{"formula": "Ir3Cu", "sg": "P4/mmm, #123", "xc": "vdW-DF-C09", "lowest ω_opt(Γ) (< 0 if imaginary) [cm⁻¹]": 110.2}
{"formula": "CdGaF6", "sg": "R-3", "xc": "PET-MAD-S 1.6 (machine-learned potential)", "lowest ω_opt(Γ) (< 0 if imaginary) [cm⁻¹]": 111.2}